r²SCAN run on LaRu₂SnN (space group Cmcm) finished: unit cell volume (Z = 4) = 363.8 Å³
r²SCAN run on B2 ScAg finished: cell volume V (Z = 1) = 39.89 Å³, volume per atom = 19.95 Å³
r²SCAN run on BaOsGeO₆ (space group P3̄1c) finished: cell volume (18 atoms) = 260.6 Å³
SevenNet-0 (machine-learned potential) run on Li₃AgBr₄ (space group I4̄2m) finished: cell volume V = 435.6 Å³, number of atoms in the cell = 16
r2SCAN+rVV10 run on InSbF4 (space group P21/c) finished: unit cell volume = 419.8 Å³, number of atoms in the cell = 24
GGA-PBE run on Fe₃Sn₂F₁₃ (space group C2) finished: unit cell volume (Z = 2) = 545.4 Å³, volume per atom = 15.15 Å³
r²SCAN run on NbFeSb (space group F4̄3m) finished: cell volume V (12 atoms) = 208.0 Å³
GGA-PBEsol run on K₂MnF₄ (space group I4/mmm) finished: conventional cell volume = 230.1 Å³, number of formula units Z = 2, volume per atom = 16.43 Å³